DFT results

compound, symmetry, functional, result
NaInGeO4, No. 82, r2SCAN, conventional cell volume (Z = 2) 225.3 Å³
Ca2PbTiO6, I4/m, PBEsol, conventional cell volume 248.6 Å³; number of formula units Z 2